Computed values

Task: estimate the r²SCAN result for Ta2NbRh [Fm-3m].
Answer: bare Drude plasma energy 3.92 eV, lowest plasmon energy 11.23 eV, solar absorptance of an opaque sample 33 %, daylight transmission at 10 nm thickness 8 % and avg. Im ε_inter for λ from 800 to 2500 nm 60

Q: What does r²SCAN give for LaNiGe [I41md]?
A: The bare Drude plasma energy is 2.76 eV, the lowest of the three principal unscreened plasma energies is 2.33 eV, the lowest plasmon energy is 13.80 eV, the localized surface plasmon resonance quality factor −ε1/ε2 at 633 nm is 0.25, the solar absorptance of an opaque sample is 46 % and the daylight transmission at 10 nm thickness is 36 %.

Q: What does r²SCAN give for A15 Nb3In?
A: The bare Drude plasma energy is 4.07 eV, the lowest plasmon energy is 19.58 eV, the localized surface plasmon resonance quality factor −ε1/ε2 at 633 nm is 0.22, the solar absorptance of an opaque sample is 37 %, the daylight transmission at 10 nm thickness is 19 % and the avg. Im ε_inter for λ from 800 to 2500 nm is 42.

Q: What does r²SCAN give for Pd2SnSe3 [P-3m1]?
A: The bare Drude plasma energy is 3.43 eV, the lowest of the three principal unscreened plasma energies is 3.09 eV, the lowest plasmon energy is 18.29 eV, the solar absorptance of an opaque sample is 41 %, the daylight transmission at 10 nm thickness is 21 % and the width of the photon-energy range with hyperbolic dispersion is 0.00 eV.

Task: estimate the r²SCAN result for Yb [Fm-3m].
Answer: bare Drude plasma energy 2.18 eV, lowest plasmon energy 5.88 eV, localized surface plasmon resonance quality factor −ε1/ε2 at 633 nm 0.28, solar absorptance of an opaque sample 40 %, daylight transmission at 10 nm thickness 29 % and avg. Im ε_inter for λ from 800 to 2500 nm 32

Q: What does r²SCAN give for SrCu3 [Pmmn]?
A: The bare Drude plasma energy is 5.16 eV, the lowest of the three principal unscreened plasma energies is 2.88 eV, the lowest plasmon energy is 7.09 eV, the localized surface plasmon resonance quality factor −ε1/ε2 at 633 nm is 0.96, the solar absorptance of an opaque sample is 32 % and the daylight transmission at 10 nm thickness is 44 %.

Task: estimate the r²SCAN result for LaAgAl [C2/m].
Answer: bare Drude plasma energy 3.30 eV, lowest of the three principal unscreened plasma energies 2.59 eV, lowest plasmon energy 11.64 eV, localized surface plasmon resonance quality factor −ε1/ε2 at 633 nm 0.12, solar absorptance of an opaque sample 43 % and daylight transmission at 10 nm thickness 26 %

Q: What does r²SCAN give for Sc2ZrRh [P4/mmm]?
A: The bare Drude plasma energy is 3.35 eV, the lowest of the three principal unscreened plasma energies is 2.65 eV, the lowest plasmon energy is 8.65 eV, the localized surface plasmon resonance quality factor −ε1/ε2 at 633 nm is 0.05, the solar absorptance of an opaque sample is 41 % and the daylight transmission at 10 nm thickness is 26 %.

Task: estimate the r²SCAN result for Ta5W4Pt [P4/mmm].
Answer: bare Drude plasma energy 4.69 eV, lowest of the three principal unscreened plasma energies 3.97 eV, lowest plasmon energy 23.52 eV, localized surface plasmon resonance quality factor −ε1/ε2 at 633 nm 0.17, solar absorptance of an opaque sample 36 % and daylight transmission at 10 nm thickness 22 %

Task: estimate the r²SCAN result for Ga4Al2Bi [C2/m].
Answer: bare Drude plasma energy 8.42 eV, lowest of the three principal unscreened plasma energies 7.31 eV, lowest plasmon energy 14.17 eV, localized surface plasmon resonance quality factor −ε1/ε2 at 633 nm 1.5, solar absorptance of an opaque sample 14 % and daylight transmission at 10 nm thickness 9 %

Q: What does r²SCAN give for MoCrB [Pnma]?
A: The bare Drude plasma energy is 4.36 eV, the lowest of the three principal unscreened plasma energies is 4.04 eV, the solar absorptance of an opaque sample is 38 %, the daylight transmission at 10 nm thickness is 18 %, the width of the photon-energy range with hyperbolic dispersion is 0.00 eV and the avg. Im ε_inter for λ from 800 to 2500 nm is 51.

Q: What does r²SCAN give for SrAu8Bi3 [R3m]?
A: The bare Drude plasma energy is 2.45 eV, the lowest of the three principal unscreened plasma energies is 2.39 eV, the lowest plasmon energy is 11.23 eV, the localized surface plasmon resonance quality factor −ε1/ε2 at 633 nm is 0.14, the solar absorptance of an opaque sample is 40 % and the daylight transmission at 10 nm thickness is 18 %.

Task: estimate the r²SCAN result for HfZrCuGe4 [Cmcm].
Answer: bare Drude plasma energy 3.63 eV, lowest of the three principal unscreened plasma energies 2.25 eV, lowest plasmon energy 17.95 eV, solar absorptance of an opaque sample 42 %, daylight transmission at 10 nm thickness 19 % and width of the photon-energy range with hyperbolic dispersion 0.00 eV